{"formula": "alpha-GaN", "case": "Sn-C pair (SnGa–CN)", "xc": "r²SCAN", "lowest energy found relative to the nearest pair (charge 0, 3.23 Å apart) [eV]": 0.27, "lowest energy found relative to the nearest pair (charge 0, 3.73 Å apart) [eV]": 0.39, "lowest energy found relative to the nearest pair (charge 0, 3.74 Å apart) [eV]": 0.41, "lowest energy found relative to the nearest pair (charge 0, 4.54 Å apart) [eV]": 0.48}